Simulation summary

HSE06 + SOC predicts that MgLu₂Ge₂ (P4/mbm) has an undoped Seebeck coefficient α at 300 K (scattering rate ∝ DOS) of 9 μV K⁻¹, an undoped Seebeck coefficient α at 600 K (scattering rate ∝ DOS) of 11 μV K⁻¹ and an undoped Seebeck coefficient α at 900 K (scattering rate ∝ DOS) of 10 μV K⁻¹.